Computed values

crystal & symmetry & case & method & remark & result \\
\hline
SbBO3 & Cc & - & r2SCAN+rVV10 and r2SCAN & - & elastic stiffness C44 20.0 GPa; elastic stiffness C55 26.6 GPa; elastic stiffness C66 29.6 GPa; elastic stiffness C15 -10.0 GPa; elastic stiffness C25 -1.1 GPa; elastic stiffness C35 2.5 GPa \\
SrCaMgP2 (strontium calcium magnesium phosphide) & P3m1 & - & HSE & - & calculated band gap 2.30 eV \\
BN & F-43m & (V_{B}–S_{N}) defect complex & PBE0 & S_N–v_B(0) has rearranged away from the named sites & pairing energy (positive = bound) for S_{N}• + V_{B}′ -> (S_{N}-V_{B})× 3.91 eV \\
non-crystalline Si2N2O & - & Al_{Si} center, mean over sites & r²SCAN & the same calculation in HSE06 failed its lab check in oxides; a learned potential made the glass & (0/-) thermodynamic transition level above the valence band edge 0.38 eV \\
Sr2ZrO4 (strontium zirconium oxide) & Pbam & F_{O} center, site 4g at 0.21 0.05 0, in the growth that favours it most & r2SCAN with HSE06 band edges & further charges may be stable & formation energy ΔE_f with the Fermi level at the center of the bandgap -1.14 eV \\
Fe2P-type Pt2Ge(20-21) surface & - & - & r²SCAN & - & γ_surf 1.24 J/m² \\
TiVMo2N4 (titanium vanadium molybdenum nitride) & P-6m2 & - & GGA-PBEsol & without LO-TO splitting & maximum zone-center phonon frequency (no LO-TO splitting) 659 cm-1 \\
Zr3C2Te & P63/mmc & spin-orbit: if heavy & the Boltzmann equation for a metal (on r2SCAN's electron-phonon coupling, with PBEsol's spin-orbit correction) & - & intrinsic (phonon-limited) resistivity ρ at 300 K 20.92 μΩ cm; electrical resistivity due to phonon scattering at 300 K in the direction of highest conductivity (r²SCAN plus any spin-orbit coupling correction) 17.85 μΩ cm; r2SCAN electrical resistivity anisotropy ratio (max/min, including any SOC correction) 1.79; electron mean free path λ at 300 K (r2SCAN, with any SOC correction) 15.9 nm; Drude relaxation time at 300 K (r2SCAN, with any spin-orbit correction) 26.5 fs; line resistivity at 8 nm linewidth and 300 K (square cross-section, r2SCAN with any spin-orbit coupling correction) 46.2 μΩ cm \\
PbAlO(BO3) & Pnma & - & rVV10 & - & bulk elastic modulus 86 GPa \\
MgTa2O6 (magnesium tantalum oxide) & P42/mnm & Ti_{Ta} center & r2SCAN with HSE06 band edges & further charges may be stable & emission linewidth at 300 K for electron capture by the 0 charge state 0.72 eV \\
Sr2SnS5 & P21212 & - & r²SCAN & - & electron density-of-states effective mass 0.44 m_0; effective density of states for electrons at T = 300 K 7.4e+18 cm⁻³; energy difference between the first and second conduction bands 0.14 eV; hole effective mass 5.9 m_0; hole DOS mass m_dh 5.1 m_0; VB effective density of states at 300 K 2.9e+20 cm⁻³ \\
Ba2FeNbO6 (barium iron niobium oxide) & P4/mmm & P4/mmm order with 67% unlike pairs & r²SCAN & - & V/N 13.4 Å³ per atom \\
Gd2Ni2Al & Immm & - & r²SCAN & - & electric field gradient V_zz at Gd 8.62 ×10²¹ V/m²; Gd quadrupolar asymmetry parameter η_Q 0.40; magnitude of the Gd quadrupole coupling constant 265 MHz; highest pure quadrupole resonance frequency of gadolinium 136 MHz; electric field gradient V_zz at Ni 4.59 ×10²¹ V/m²; Ni quadrupolar asymmetry parameter η_Q 0.19 \\
BaSrCuO3 (barium strontium copper oxide) & C2/m & (100) surface plane, outermost layer BaSrO2, subsurface Cu2O2 & r²SCAN & - & outward shift δz of outer Ba atoms with respect to mid-slab 0.09 Å; outward shift δz of outer Sr atoms with respect to mid-slab -0.05 Å; outward shift δz of outer O atoms with respect to mid-slab -0.01 Å \\
Pt2CdZnMg2O8 & Imm2 & -1% uniaxial strain along [010] & GGA-PBEsol & doubtful & mean high-frequency relative permittivity 5.354; mean long-wavelength refractive index 2.314 \\
RbCl(100)/Ag3PS4(100) interface & - & - & r2SCAN+rVV10 & - & interfacial work of separation 0.328 J/m²; shortest nearest-neighbour distance across the interface 2.54 Å; interface dipole -1.08 eV \\